{"formula": "Zr3RhPd2Al3", "sg": "P-62m", "xc": "DFT (r2SCAN)", "heat of formation [eV atom⁻¹]": -0.8}
{"formula": "4M-YSeF", "case": "Vac_{F}, at (0.91, 0.25, 0.69) on a 2e lattice site", "xc": "hybrid DFT (HSE06)", "(+/0) CTL above the VBM [eV]": 2.98, "(+/0) CTL below the CBM [eV]": 0.07}
{"formula": "HfRhAl2", "sg": "Cmcm", "xc": "DFT (r2SCAN)", "interband contribution to ε2 at 0.5 eV": 35, "interband contribution to ε2 at 0.75 eV": 29, "interband contribution to ε2 at 1 eV": 34, "interband contribution to ε2 at 1.25 eV": 33, "interband contribution to ε2 at 1.5 eV": 26, "interband contribution to ε2 at 2 eV": 19}
{"formula": "CdMnS2", "sg": "P3m1, #156", "xc": "DFT (r2SCAN)", "minimum Mn–S interatomic distance [angstrom]": 2.41, "minimum Cd–S interatomic distance [angstrom]": 2.52}